{"formula": "Ni1 Ru1 Ta2", "sg": "I4/mmm, tetragonal", "xc": "r²SCAN", "field gradient Vzz (Ta) [×10²¹ V/m²]": 1.94, "field gradient's asymmetry (Ta)": 0.00, "quadrupole coupling size (Ta) [MHz]": 149, "highest NQR line (Ta) [MHz]": 31.9, "field gradient Vzz (Ni) [×10²¹ V/m²]": -0.71, "field gradient's asymmetry (Ni)": 0.00}
{"formula": "beta-tin selenide", "xc": "QSGW", "computed band gap [eV]": 0.8, "lab value": "SnSe (orthorhombic, Pnma): band gap 0.9 eV"}
{"formula": "MnAu2", "sg": "I4/mmm", "xc": "r²SCAN", "shear modulus [GPa]": 33, "Young's modulus [GPa]": 91}
{"formula": "Gd2 La6 O11", "sg": "P3̄m1, trigonal", "xc": "r²SCAN", "density [g/cm³]": 6.72, "energy above competing phases [meV/atom]": 25, "cohesive energy [eV/atom]": 6.85}
{"formula": "Co2 Ir1 Mo4 Rh1", "sg": "P4/mmm, tetragonal", "case": "1 + 1 superlattice", "xc": "PBEsol", "density of states within about 0.4 eV of the Fermi level [states/eV per atom]": 0.700, "shear modulus (Hill average) [GPa]": 149.2, "Young's modulus (Hill average) [GPa]": 383.6, "Poisson's ratio (Hill average)": 0.285, "longitudinal speed of sound in a polycrystal [km/s]": 6.369, "transverse speed of sound in a polycrystal [km/s]": 3.490}
{"formula": "BaGa4O7", "sg": "P63/m", "xc": "LDA", "remark": "doubtful: it includes the strain energy of another functional's geometry", "formation energy [eV/atom]": -2.5}
{"formula": "Nb3W2Mo2", "sg": "R-3m", "xc": "r²SCAN", "remark": "metallic, and in good metals electrons carry most of the heat", "electronic thermal conductivity by Wiedemann Franz at 300 K [W/(m K)]": 130, "bulk over shear modulus": 2.65, "longitudinal sound speed [km/s]": 5.53, "transverse sound speed [km/s]": 2.77, "mean sound speed [km/s]": 3.11, "Debye temperature [K]": 363, "minimum lattice thermal conductivity [W/(m K)]": 0.95}
{"formula": "Cu2 La1", "sg": "I4₁/amd, tetragonal", "xc": "r²SCAN", "unscreened plasma energy of free electrons [eV]": 4.01, "least unscreened plasma energy over polarisations [eV]": 3.91, "lowest plasmon [eV]": 11.69, "plasmonic quality −ε1/ε2 at 633 nm": 0.86, "sunlight absorbed by an opaque piece [%]": 35, "daylight through a 10 nm film [%]": 38}